compound	functional	remark	Young modulus [GPa]	mean coordination number (MCN)	average bond length [Å]	formation energy E_f [eV atom⁻¹]	hydrostatic stress (compression positive) [GPa]
a-Si0.134B0.866:H (33 at.% H, 1.526 g/cm3)	r²SCAN+rVV10	a learned potential made the glass	66.695	5.721	1.841	0.075	-1.521